Calculated properties

At the r²SCAN+rVV10 level, Rb₂Sn₂O₃ [R3̄m, rhombohedral] shows a volume of the conventional unit cell (hexagonal axes, Z = 3) of 475.2 Å³.
According to DFT (PBEsol), Ca₂MgO₃ [P3̄m1, trigonal] has a volume of the conventional unit cell (6 atoms) of 72.75 Å³ and a volume per atom of 12.13 Å³.